DFT results

When Mg_{Al} in aluminum vanadate (P-1, no. 2) (site 2i at 0.46 0.38 0.71) is calculated with HSE06 (remark: further charges may be stable), the transition level above valence band (+1/0) is 0.28 eV, the transition level below conduction band (+1/0) is 4.44 eV, the transition level above valence band (0/-1) is 0.75 eV and the transition level below conduction band (0/-1) is 3.96 eV.